Calculated properties

revTPSS gives hexagonal Sr$_3$ZnGe$_3$Si$_2$ (P$\bar{6}$2m, no. 189) a DOS within ~0.2 eV of E$_F$ of 0.376 states/eV per atom.
LDA gives rhombohedral Fe$_4$NiGa$_2$ (R$\bar{3}$m, no. 166) a DOS within ~0.2 eV of E$_F$ of 0.459 states/eV per atom, a spin polarization near the Fermi level of 16.65 % and a largest local spin magnetic moment μ$_{spin}$ of 2.135 μB.
r2SCAN gives tetragonal Sc$_4$ZrAu (P4/mmm, no. 123) a DOS within ~0.2 eV of E$_F$ of 1.363 states/eV per atom.
PBEsol predicts that orthorhombic K$_2$TiRuO$_6$ (Amm2, no. 38) has a DOS within ~0.2 eV of E$_F$ of 0.248 states/eV per atom, a modulus of rigidity (Hill average) of 38.26 GPa, a Hill Young's modulus E$_H$ of 95.98 GPa, a ν$_{VRH}$ of 0.254, a speed of sound (longitudinal, polycrystalline) of 5.533 km/s and a S-wave velocity of the polycrystalline material of 3.177 km/s.
PBEsol+SOC gives monoclinic Co$_2$Pt$_2$Ni$_3$ (C2/m, no. 12) a DOS within ~0.2 eV of E$_F$ of 1.123 states/eV per atom, a largest local spin magnetic moment μ$_{spin}$ of 1.753 μB and a magnitude of the largest atomic orbital magnetic moment of 0.082 μB.
r2SCAN+D3(BJ)-ATM predicts that rhombohedral VNbMoP$_3$ (R3, no. 146) ((0001) plane strained biaxially by -0.8%) has a DOS within ~0.2 eV of E$_F$ of 0.486 states/eV per atom, a strain-induced change in total energy of 1.755 meV/atom and a mean in-plane normal stress in the tension-positive convention of -2.358 GPa.
r2SCAN+SOC gives the (10-10) surface of W5Mo3 (R32) (8.2 Å film) a DOS within ~0.2 eV of E$_F$ of 0.858 states/eV per atom.
r2SCAN gives orthorhombic Ca$_2$Co$_2$CuO$_5$ (Amm2, no. 38) (+2% biaxial strain in (001), no Poisson relaxation) (remark: doubtful) a DOS within ~0.2 eV of E$_F$ of 0.286 states/eV per atom and a spin polarization near the Fermi level of -55.06 %.